| compound | symmetry | system | observed | theory | remark | result |
|---|---|---|---|---|---|---|
| ZrIrZnIn | #216 | uniaxially strained by +2% along [110], zero transverse strain | - | r2SCAN | - | mean distance to the nearest neighbour 2.817 Å; shortest distance from In to its first shell of neighbours 2.816 Å; longest distance from In to its first shell of neighbours 2.870 Å |
| baddeleyite-type TiO2 | #14 | - | TiO2 (anatase, I41/amd): band gap 3.23 eV | GW (G0W0 from r2SCAN) | - | calculated band gap 3.8 eV |
| ScZr2N2 | #71 | - | - | r2SCAN | - | unscreened plasma energy of free electrons 4.33 eV; least unscreened plasma energy over polarisations 3.95 eV; lowest plasmon 14.14 eV; sunlight absorbed by an opaque piece 48 %; daylight through a 10 nm film 35 %; width of hyperbolic range 0.00 eV |
| wurtz-kesterite Ag2FeSiS4 | - | - | - | r2SCAN | - | highest phonon frequency 523 cm-1; highest longitudinal phonon frequency at gamma 521 cm-1; mean phonon frequency 216 cm-1; Debye temperature of the mean phonon frequency 414 K; widest phonon gap 94 cm-1; zero point energy 40.1 meV/atom |
| RbNbOBr2Cl2 | #5 | - | - | r2SCAN+rVV10 | - | electrons per atom (filled shells, Br 4p) 5.4; band centre from the valence band top (filled shells, Br 4p) -1.14 eV; electrons per atom (filled shells, Cl 3p) 5.4; band centre from the valence band top (filled shells, Cl 3p) -1.82 eV |
| Bi2Ti5O13 | P-1 | - | - | r2SCAN+rVV10 | - | formation energy -2.9 eV per atom |
| SmMo6S8 | #148 | (21-31) face | - | r2SCAN | perhaps lowered by a distortion | surface energy 0.7 J/m² |
| Mg2Al2S5 | #164 | Al(i) | - | HSE06 | - | transition level above valence band (+3/+1) 1.47 eV; transition level below conduction band (+3/+1) 1.47 eV |
| Ga12Al6Sn | R-3m | - | - | r2SCAN | - | permittivity at 633 nm (ε1) -43; permittivity at 633 nm (ε2) 29 |
| Ir2WO6 | #136 | - | - | r2SCAN+U | - | shear modulus 82 GPa; Young's modulus 223 GPa |
| BaSrCa3Te5 | #8 | - | - | r2SCAN | - | volume 36 Å³ per atom |
| Pb2TiO(AsO4)2 | #14 | - | - | r2SCAN | - | electrons per atom (filled shells, As 4s) 0.5; band centre from the valence band top (filled shells, As 4s) -8.72 eV; electrons per atom (filled shells, As 4p) 1.2; band centre from the valence band top (filled shells, As 4p) -4.98 eV; electrons per atom (filled shells, O 2p) 4.9; band centre from the valence band top (filled shells, O 2p) -2.68 eV |
| LiInThCl6 | #163 | - | - | r2SCAN+rVV10 | - | electrons per atom (filled shells, In 5s) 2.0; band centre from the valence band top (filled shells, In 5s) -1.78 eV; electrons per atom (filled shells, In 5p) 0.7; electrons per atom (filled shells, Th 6d) 2.0; electrons per atom (filled shells, Th 5f) 0.6; band centre from the valence band top (filled shells, Th 5f) -2.48 eV |
| La2O3 | P-3m1 | Y migration by the vacancy mechanism, hexagonal, on La's site, paired with a vacancy of La, charge -3 | - | HSE06 | - | migration barrier (within the (0 0 1) plane) 1.91 eV; top of the highest hop in which the guest moves 1.91 eV |
| Tb4Ga2O9 | #14 | - | - | r2SCAN | - | shear modulus 62 GPa; Young's modulus 161 GPa |
| R-3 ZnPtF6(01-12)/P6_3mc ZnO(10-10) junction | - | - | - | r2SCAN+rVV10 with HSE06 band edges | - | valence offset (film less substrate) -1.21 eV; conduction offset (film less substrate) 0.538 eV |
| Ag2HgGeTe4 | #121 | - | - | r2SCAN+rVV10 | - | shear modulus 13 GPa; Young's modulus 36 GPa |
| Sc5AsS4 | #71 | (001) face, top layer a half-occupied layer of ScS, then ScS, ScS and ScAs | - | r2SCAN | - | work function 2.6 eV |
| Al0.75Ga0.25As/Al0.25Ga0.75As0.625Sb0.375 on GaAs(001) | - | - | - | HSE06 with spin–orbit coupling | - | electron barrier from the first layer into the second 0.0896 eV; hole barrier from the first layer into the second -0.871 eV; calculated first layer's gap 1.96 eV; calculated second layer's gap 1.18 eV |
| AgBi5Te8 | #216 | - | - | r2SCAN+rVV10 | - | bulk over shear modulus 8.66; longitudinal sound speed 2.66 km/s; transverse sound speed 0.84 km/s; mean sound speed 0.96 km/s; Debye temperature 85 K; minimum lattice thermal conductivity 0.22 W/(m K) |
| SrPdTl | #189 | - | - | r2SCAN | doubtful | density of states within about 0.2 eV of the Fermi level 0.407 states/eV per atom |
| Sc2RhPtGa4 | #38 | - | - | r2SCAN | - | interband ε2 (0.5 eV) 47; interband ε2 (0.75 eV) 30; interband ε2 (1 eV) 23; interband ε2 (1.25 eV) 19; interband ε2 (1.5 eV) 24; interband ε2 (2 eV) 17 |
| Cs2MgH4 | #139 | - | - | AM05 | - | mean electronic relative permittivity 3.726; long-wavelength refractive index (mean over directions) 1.930; birefringence (extraordinary less ordinary index) -0.074 |
| Ge2OF5 | #12 | - | - | r2SCAN | - | electronic permittivity 2.83; ionic permittivity 35.0; refractive index 1.68; birefringence 0.053; reflectance below the gap 0.065; electronic polarisability 8.25 Å³ per formula unit |
| CaCo2Ga2 | #139 | - | - | r2SCAN | - | reflectance (450 nm) 54 %; reflectance (550 nm) 55 %; reflectance (633 nm) 54 %; reflectance (650 nm) 56 % |
| HoIr | Pm-3m | - | - | r2SCAN | - | states at the Fermi level 0.27 per eV per atom |
| Mn2FeCo | #216 | - | - | r2SCAN | - | plasma frequency 4.78 eV; rms Fermi velocity 3.61 ×10⁵ m/s; resistivity times mean free path 8.80 ×10⁻¹⁶ Ω m²; spin polarisation of current 57 % |
| Ca2InGa2 | #65 | - | - | r2SCAN | - | states at the Fermi level per eV per atom of its element (Ca 3d) 0.34; states at the Fermi level per eV per atom of its element (In 5s) 0.040; states at the Fermi level per eV per atom of its element (In 5p) 0.42; states at the Fermi level per eV per atom of its element (Ga 4s) 0.028; states at the Fermi level per eV per atom of its element (Ga 4p) 0.38 |
| HfGe | #225 | - | - | r2SCAN | - | bulk modulus 122 GPa |
| Ca4Bi2S | #139 | - | - | r2SCAN+rVV10 | - | bulk modulus 41 GPa |
| Zn4P6ON12 | #217 | V(N), atomic chemical potentials pinned by the products of host decomposition | - | r2SCAN with HSE06 band edges | further charges may be stable | formation energy with Fermi level at valence band top (charge +1) 0.00 eV; formation energy with Fermi level at valence band top (charge 0) 3.15 eV; formation energy with Fermi level at valence band top (charge -1) 6.00 eV; formation energy with Fermi level at valence band top (charge -2) 10.75 eV; formation energy with Fermi level at valence band top (charge -3) 15.48 eV |
| CuAlSi2P4 | #82 | - | - | HSE06 | - | formation energy -0.4 eV per atom |